Calculated properties

Formula & Space group & Method & Remark & B/G & Speed of sound (longitudinal) [km/s] & Transverse acoustic velocity [km/s] & Average speed of sound [km/s] & Characteristic Debye temperature Θ [K] & Lower limit of lattice thermal conductivity [W/(m·K)] & lab value \\
\hline
LaRhIn2 & Cmcm & r2SCAN meta-GGA & metallic, and in good metals electrons carry most of the heat & 2.88 & 3.75 & 1.83 & 2.05 & 214 & 0.51 & - \\
CoIr4 & I4/m & r2SCAN meta-GGA & metallic, and in good metals electrons carry most of the heat & 1.67 & 5.44 & 3.14 & 3.49 & 435 & 1.1 & - \\
Mg$_2$MnSc$_3$S$_8$ & C2/m, no. 12 & r2SCAN meta-GGA & - & 2.72 & 6.29 & 3.12 & 3.51 & 377 & 0.91 & - \\
Sc6SbP3S2 & C2/m & r2SCAN meta-GGA & metallic, and in good metals electrons carry most of the heat & 1.48 & 6.79 & 4.05 & 4.48 & 495 & 1.1 & - \\
EuAuCd & Pnma, no. 62 & r2SCAN meta-GGA & metallic, and in good metals electrons carry most of the heat & 2.62 & 2.93 & 1.47 & 1.65 & 169 & 0.38 & - \\
Sr$_3$Au$_2$Zn$_4$ & C2/m, no. 12 & r2SCAN meta-GGA & metallic, and in good metals electrons carry most of the heat & 2.95 & 3.13 & 1.51 & 1.70 & 173 & 0.40 & - \\
TiGeMoO$_6$ & P-31c, no. 163 & r2SCAN+U & - & 2.87 & 7.91 & 3.86 & 4.34 & 592 & 1.8 & - \\
NaFe$_2$(HPO$_4$)(PO$_4$) & P-1, no. 2 & r2SCAN+U & - & 2.71 & 4.41 & 2.19 & 2.46 & 311 & 0.88 & - \\
aluminum phosphate & P2$_1$, no. 4 & r2SCAN meta-GGA & - & 0.85 & 4.45 & 3.01 & 3.29 & 394 & 0.94 & AlPO4 (α-quartz type, P3121): longitudinal speed of sound = 5.29 km/s (298 K, Hill average from single-crystal constants, ultrasonic pulse), transverse speed of sound = 3.55 km/s (298 K, Hill average from single-crystal constants, ultrasonic pulse), Debye temperature = 492.5 K (298 K, from elastic constants, ultrasonic pulse) \\
NbNi$_6$Zn & P4/mmm, no. 123 & r2SCAN meta-GGA & metallic, and in good metals electrons carry most of the heat & 2.25 & 6.05 & 3.20 & 3.57 & 472 & 1.4 & - \\
La$_2$Ga$_3$Al$_5$ & Ibam, no. 72 & r2SCAN meta-GGA & metallic, and in good metals electrons carry most of the heat & 2.58 & 4.78 & 2.42 & 2.71 & 294 & 0.71 & - \\
FeTi$_2$O$_2$(PO$_4$)$_2$ & P2$_1$/c, no. 14 & r2SCAN+U & - & 2.12 & 6.76 & 3.64 & 4.06 & 533 & 1.5 & - \\
Nb$_2$Se & P4/nmm, no. 129 & r2SCAN+rVV10 & metallic, and in good metals electrons carry most of the heat & 1.77 & 4.34 & 2.47 & 2.74 & 306 & 0.72 & - \\
langasite-type Ba$_3$Co$_3$(TeO$_6$)(PO$_4$)$_2$ & - & r2SCAN+U & - & 2.67 & 5.05 & 2.52 & 2.83 & 345 & 0.95 & - \\
SrSnOSe & Pnma, no. 62 & r2SCAN+rVV10 & - & 2.12 & 3.09 & 1.66 & 1.86 & 192 & 0.43 & - \\
TlGa(SeO$_4$)$_2$ & C2/m, no. 12 & r2SCAN meta-GGA & - & 1.76 & 3.65 & 2.08 & 2.31 & 277 & 0.71 & - \\
C$_{21}$H$_{30}$AuF$_6$Sb & R3, no. 146 & r2SCAN+rVV10 & - & 3.94 & 2.86 & 1.24 & 1.41 & 204 & 0.71 & - \\
Ba$_4$SiAs$_4$ & P4$_2$/nmc, no. 137 & r2SCAN+rVV10 & - & 1.96 & 3.73 & 2.06 & 2.29 & 213 & 0.43 & - \\
lithium europium tetraphosphate & C2/c, no. 15 & r2SCAN meta-GGA & - & 1.77 & 5.35 & 3.04 & 3.38 & 432 & 1.2 & - \\
La$_5$Al$_9$ & R-3m, no. 166 & r2SCAN meta-GGA & metallic, and in good metals electrons carry most of the heat & 1.58 & 5.04 & 2.96 & 3.28 & 340 & 0.74 & - \\
Mo$_3$Rh$_2$Ir$_3$ & Immm, no. 71 & r2SCAN meta-GGA & metallic, and in good metals electrons carry most of the heat & 1.86 & 5.97 & 3.34 & 3.72 & 454 & 1.2 & - \\
Rb$_2$SnAs$_2$ & Ibam, no. 72 & r2SCAN+rVV10 & - & 2.95 & 2.75 & 1.33 & 1.49 & 135 & 0.28 & - \\
LiNbO3-type LiUO$_3$ & - & r2SCAN+U & - & 1.55 & 4.76 & 2.80 & 3.11 & 395 & 1.1 & - \\
LaNiN & P4$_2$/mmc, no. 131 & r2SCAN meta-GGA & metallic, and in good metals electrons carry most of the heat & 2.82 & 5.23 & 2.57 & 2.88 & 338 & 0.89 & - \\